First-principles data

r²SCAN run on ZnAu2O4 [I41/amd] finished: formation energy relative to the convex hull = 91 meV atom⁻¹, cohesive energy = 3.33 eV per atom, mass density = 8.76 g/cm3, SOC-corrected formation energy = -0.546 eV per atom
r²SCAN+U run on KCoPO4·H2O [Pc] finished: formation energy relative to the convex hull = 1 meV atom⁻¹, mass density = 3.18 g/cm3
r²SCAN run on trigonal potassium hexafluorotechnetate(IV) [P-3m1] finished: formation energy relative to the convex hull = 0.0 meV atom⁻¹, cohesive energy = 4.33 eV per atom, mass density = 3.62 g/cm3
r²SCAN+U run on triclinic K4HgPu3O12 [P-1] finished: formation energy relative to the convex hull = 43 meV atom⁻¹, mass density = 6.86 g/cm3
r²SCAN+rVV10 run on C24H30N8O6S2 [P-1] finished: formation energy relative to the convex hull = 192 meV atom⁻¹, cohesive energy = 4.76 eV per atom, mass density = 1.47 g/cm3
r²SCAN+rVV10 run on NpPuCl5 [P21/m] finished: formation energy relative to the convex hull = 42 meV atom⁻¹, cohesive energy = 4.59 eV per atom, mass density = 5.92 g/cm3, SOC-corrected formation energy = -2.353 eV per atom
r²SCAN run on monoclinic ordered K0.5Na0.5PbF3 [P21/c] finished: formation energy relative to the convex hull = 29 meV atom⁻¹, cohesive energy = 3.97 eV per atom, mass density = 5.65 g/cm3, SOC-corrected formation energy = -2.614 eV per atom
r²SCAN run on tetragonal BaSm2PtO5 [P4/mbm] (remark: 4f levels left out) finished: formation energy relative to the convex hull = 0.0 meV atom⁻¹, mass density = 8.97 g/cm3, SOC-corrected formation energy = -2.909 eV per atom
r²SCAN+U+rVV10 run on tetragonal Tl5FeBr8 [I-4] finished: formation energy relative to the convex hull = 141 meV atom⁻¹, mass density = 5.07 g/cm3, SOC-corrected formation energy = -0.692 eV per atom
r²SCAN+rVV10 run on monoclinic CH6MnN10 [P21/c] finished: formation energy relative to the convex hull = 297 meV atom⁻¹, cohesive energy = 4.03 eV per atom, mass density = 1.89 g/cm3
r²SCAN+rVV10 run on triclinic C18H24CdN10O6 [P-1] finished: formation energy relative to the convex hull = 298 meV atom⁻¹, cohesive energy = 4.59 eV per atom, mass density = 1.81 g/cm3
r²SCAN+rVV10 run on monoclinic Cs3PrHo2S6 [C2/m] (remark: 4f levels left out) finished: formation energy relative to the convex hull = 8 meV atom⁻¹, mass density = 5.02 g/cm3